Simulation summary

At the DFT-r2SCAN level, dilead molybdate (Pb₂MoO₅) (space group C2/m, monoclinic) shows a frequency of the strongest IR mode of 809 cm⁻¹, an integrated intensity of the strongest infrared absorption band of 1519 km/mol, a total integrated IR intensity of 6606 km/mol and a maximum polar LO phonon wavenumber of 917 cm⁻¹.